DFT results

Formula, Symmetry, Case, Theory, Remark, Enthalpy of formation [eV/atom], observed
Rb8ThMo6O24, C2/c, -, r²SCAN, -, -2.42, -
CdSiAs₂, "Amm2, orthorhombic", -, MS-B86bl, doubtful: it includes the strain energy of another functional's geometry, 0.03, CdSiAs2 (I-42d): formation enthalpy = -0.193 eV/atom
Cr₅Nb, "Cmmm, orthorhombic", -, SevenNet-l3i5 (machine-learned potential), -, 0.12, -
Bi₄Mg₂Sr₃, "C2/m, monoclinic", -, r2SCAN+rVV10, -, -0.77, -
Ti6NbZn5, Cmmm, -, r²SCAN, -, -0.19, -
ordered Hf₀.₅Ti₀.₅In₀.₅Al₀.₅, "P4mm, tetragonal", -, HSE06, -, -0.32, -
FeZrP, "Pnma, orthorhombic", -, LDA, -, -1.27, -
ordered TiSe₀.₇₅S₀.₂₅, "C2, monoclinic", -, SCAN+rVV10, -, -1.36, -
Al₂GaIn₃Sb₆, "P4̄m2, tetragonal", -, PET-OMAD-S+D3(BJ) (machine-learned potential), -, -0.01, -
PdNiO₂, "Pmmm, orthorhombic", -, r2SCAN+U, -, -0.77, -
Sr2Fe2BiAsN, Cm, 1 + 1 superlattice, LDA, not the ground state; doubtful, -0.69, -
Pt₂TiMg, "Fm3̄m, cubic", -, r²SCAN, -, -0.92, -
LaMn7O12, Im-3, -, r²SCAN, -, -2.32, -
Pt₂Co₃V₃, "Pmmm, orthorhombic", -, r²SCAN, -, -0.29, -
CuPdMg, "P4mm, tetragonal", -, r²SCAN, -, -0.46, -
Cu2SiS3, Imm2, -, MACE-MPA-0 (machine-learned potential), -, -0.44, -